Computed values

[r2SCAN] Zr₂Mo₃Ir (P6₃/mmc): E_hull = 26 meV/atom, cohesion energy = 6.26 eV atom⁻¹, DOS at EF = 0.84 per eV per atom, γ_bare = 11.88 mJ/(mol K²), ρ_calc = 10.34 g/cm^3, formation energy E_f calculated with spin–orbit coupling (SOC) = -0.372 eV atom⁻¹
[PBEsol+DMFT] TaRu₃ (0001) (P6₃/mmc), 4.3-Å-thick slab: electronic specific heat coefficient Cel/T = 14.148 mJ/(mol K²)
[r2SCAN] YPt₆B₂ (P6/mmm): E_hull = 0.0 meV/atom, cohesion energy = 6.37 eV atom⁻¹, DOS at EF = 0.31 per eV per atom, γ_bare = 6.66 mJ/(mol K²), ρ_calc = 14.45 g/cm^3, formation energy E_f calculated with spin–orbit coupling (SOC) = -0.718 eV atom⁻¹
[r²SCAN+rVV10] Rb₆OBr₄ (R-3c): phonon contribution to the entropy (T = 50 K) = 123 J/(mol K), phonon contribution to the entropy (T = 100 K) = 266 J/(mol K), phonon contribution to the entropy (T = 200 K) = 439 J/(mol K), phonon contribution to the entropy (T = 298 K) = 544 J/(mol K), phonon contribution to the entropy (T = 600 K) = 735 J/(mol K), phonon contribution to the entropy (T = 1000 K) = 874 J/(mol K)
[PBEsol+DMFT] VPd₆Au₂ (C2/m), strained +3% in shear between [001] and [010]: electronic specific heat coefficient Cel/T = 43.398 mJ/(mol K²)
[r²SCAN+rVV10, harmonic, at constant volume] CsK₂As (Fm-3m): lattice specific heat at 298 K in the harmonic approximation (r2SCAN) = 98.0 J/(mol K)
[PBEsol+DMFT] TaWCo₄ (P-3m1): electronic specific heat coefficient Cel/T = 28.554 mJ/(mol K²)
[r2SCAN] Sc3Pd2CuAl3 (P-62m): E_hull = 4 meV/atom, cohesion energy = 4.64 eV atom⁻¹, DOS at EF = 0.54 per eV per atom, γ_bare = 11.43 mJ/(mol K²), ρ_calc = 5.31 g/cm^3
[r²SCAN+rVV10] amorphous Zr85La15 oxynitride with 20% N (remark: a learned potential made the glass): S_vib(300 K) = 2.41 k_B per atom, zero-point energy = 65.4 meV/atom
[r²SCAN+rVV10] amorphous Ta50La30Nb11Ti9 oxide (remark: a learned potential made the glass): S_vib(300 K) = 2.56 k_B per atom, zero-point energy = 67.2 meV/atom
[r2SCAN] La2RuPd (P4/mmm): E_hull = 58 meV/atom, cohesion energy = 5.05 eV atom⁻¹, DOS at EF = 0.25 per eV per atom, γ_bare = 2.32 mJ/(mol K²), ρ_calc = 8.58 g/cm^3
[r2SCAN] dimolybdenum carbide (Mo2C) (Pnnm): E_hull = 0.0 meV/atom, cohesion energy = 6.42 eV atom⁻¹, DOS at EF = 0.56 per eV per atom, γ_bare = 3.96 mJ/(mol K²), ρ_calc = 9.11 g/cm^3 [measured: Mo2C (cph (L'_3), P63/mmc): density = 9.18 g/cm³ (293 K); Mo2C (α-Mo2C, orthorhombic, carbon ordered, Pbcn): Sommerfeld coefficient = 6.81 mJ/(mol K²); Mo2C (β, hexagonal, P63/mmc): cohesive energy = 7.18 eV per atom (atomization energy from thermochemical data at 298 K)]
[PBEsol+DMFT] WMo₂Pt (P4₂/mmc): electronic specific heat coefficient Cel/T = 9.944 mJ/(mol K²)
[PBEsol+DMFT] Cu₂GaBiO₆ (R3): electronic specific heat coefficient Cel/T = 18.79 mJ/(mol K²)
[r2SCAN] Cu₂B₂Se₃S (C2): CV,m at 50 K = 38.4 J/(mol K), CV,m at 100 K = 89.6 J/(mol K), CV,m at 200 K = 142.4 J/(mol K), CV,m at 298 K = 166.4 J/(mol K), CV,m at 600 K = 189.6 J/(mol K), CV,m at 1000 K = 196.0 J/(mol K)
[r2SCAN] AmZn3As3 (P63/mmc): E_hull = 12 meV/atom, cohesion energy = 2.77 eV atom⁻¹, DOS at EF = 0.45 per eV per atom, γ_bare = 7.49 mJ/(mol K²), ρ_calc = 7.27 g/cm^3, formation energy E_f calculated with spin–orbit coupling (SOC) = -0.599 eV atom⁻¹